HfTiN (Pmn21, orthorhombic) by PET-OMat-S (machine-learned potential) => cell volume (Z = 2) 84.07 Å³
CaTiO3 (P4mm, tetragonal) by LDA => cell volume 56.07 Å³, number of atoms in the cell 5
Hg2AlIn7Sb8Te2 (Pm, monoclinic) by PBEsol => cell volume 683.5 Å³, number of formula units Z 1
BaAuSb3 (P21/m, monoclinic) by r2SCAN+rVV10 => cell volume 292.5 Å³, number of atoms in the cell 10